Computed values

Zr8Sc2O19 (#115)
functional: r2SCAN
rigidity modulus: 84 GPa
elastic modulus (E): 222 GPa

PtTi3N2 (P63/mmc)
functional: r2SCAN
rigidity modulus: 115 GPa
elastic modulus (E): 298 GPa

ZnRh5Sc6 (#71)
functional: r2SCAN
rigidity modulus: 49.8 GPa
elastic modulus (E): 133 GPa
lateral contraction ratio ν: 0.34
density: 6.98 g/cc
modulus of hydrostatic compression: 135 GPa
Ranganathan–Ostoja-Starzewski anisotropy index: 0.12

SrRhAl2 (Cmcm)
functional: r2SCAN
rigidity modulus: 36.6 GPa
elastic modulus (E): 91.1 GPa
lateral contraction ratio ν: 0.25
density: 4.60 g/cc
modulus of hydrostatic compression: 56.7 GPa
Ranganathan–Ostoja-Starzewski anisotropy index: 0.79